First-principles data

Compound	Symmetry	System	Theory	Remark	Formation energy with Fermi level in mid gap [eV]
HgPbP14	Pnma	Si on P's site, site 4c at 0.09 0.25 0.39, in the growth that favours it most	r2SCAN with HSE06 band edges	further charges may be stable	1.05
SiSe2	I-42d	As on Si's site, in the growth that favours it most	r2SCAN+rVV10 with HSE06 band edges	further charges may be stable	0.88